DFT results

Na6Mg2(CO3)4(SO4) [Fd-3], at 300 K / DFT (r2SCAN) / cutoff frequency for 50% of the phonon heat transport in 100 nm grains 56 cm^-1 / cutoff frequency for 90% of the phonon heat transport in 100 nm grains 183 cm^-1
CaZnHf2O6 [R-3, no. 148] / DFT (r2SCAN) / rigidity modulus 52 GPa / elastic modulus (E) 140 GPa
AgIn2AsTe2(001) surface [I-4m2, no. 119], top layer a half-occupied layer of Ag, then Te, from the bulk band edges / hybrid DFT (HSE06) / surface electron affinity χ 4.55 eV
MgCuP [Pnma, no. 62] / r2SCAN with spin–orbit coupling (remark: The undoped crystal's own electrons and holes change the coefficient by 10 μV/K or more up to 10¹⁸ per cm³ at 300 K, up to 10¹⁹ at 600 K and up to 10²⁰ at 900 K, and the second set's often at heavier doping and lower temperature too. Those values, of which some even have their sign reversed, hang on the gap, and on giving electrons and holes the same relaxation time. r2SCAN usually makes a gap too narrow. HSE06 gives these bands a gap of 0.50 eV) / ratio of c-axis electrical conductivity to relaxation time at 300 K without doping 0.024 ×10¹⁸ per Ω m s / ratio of c-axis electrical conductivity to relaxation time at 600 K without doping 0.50 ×10¹⁸ per Ω m s / ratio of c-axis electrical conductivity to relaxation time at 900 K without doping 1.8 ×10¹⁸ per Ω m s
Cs4CuAgAs2 [C2/m, no. 12], at T = 300 K / r2SCAN+rVV10 / a-axis lattice thermal conductivity of a single 100 nm grain 0.59 W/mK / intragranular κ_lat along the b axis (grain size 100 nm) 0.60 W/mK / grain-interior phonon thermal conductivity parallel to c at 100 nm grain size 0.68 W/mK
HfZrMo [I4mm, no. 107] / DFT (r2SCAN) / reflectance at 450 nm 51 % / reflectance at 550 nm 49 % / reflectance at 633 nm 48 % / reflectance at 650 nm 50 %
C6H6KNaO7 [P-1] / r2SCAN+rVV10 / average partial charge on potassium by Bader partitioning 0.89 e / average partial charge on sodium by Bader partitioning 0.90 e / average partial charge on hydrogen by Bader partitioning 0.25 e / average partial charge on carbon by Bader partitioning 0.94 e / average partial charge on oxygen by Bader partitioning -1.27 e
Tl2CaOsO6 [C2/m, no. 12] / hybrid DFT (HSE06) / calculated E_gap 0.40 eV
RbAg3Br6 [P1, no. 1] / r2SCAN+rVV10 / V_zz(Rb) -1.55 ×10²¹ V/m² / (V_xx − V_yy)/V_zz at the Rb site 0.38 / Rb NQCC (absolute value) 5.02 MHz / highest Rb NQR frequency 2.57 MHz
Rb2Li2Mg3H3F7 [I4mm, no. 107] / hybrid DFT (HSE06) / calculated E_gap 7.46 eV
Pt2Al [Pnma, no. 62] / DFT (r2SCAN) / percentage lattice strain Δa/a at 1% volume dilatation 0.37 / per cent change in b-axis length for a unit-cell volume change of 1 per cent 0.27 / % change in c per 1% change in cell volume 0.36
Zr4FeRh [P4/mcc, no. 124] / DFT (r2SCAN) / Zr–Fe nearest-neighbor distance 2.71 Å / Zr–Rh nearest-neighbor distance 2.81 Å